Simulation summary

At the HLE17 level, CuSiAsTe (space group R3m) shows a density of states within about 0.2 eV of the Fermi energy of 0.218 states/eV per atom and a mean magnitude of the group velocity on the Fermi surface of 3.355 10⁵ m/s.
According to r²SCAN, Y6Si2SeS3 (space group #12) has a formation energy per atom of -1.82 eV per atom.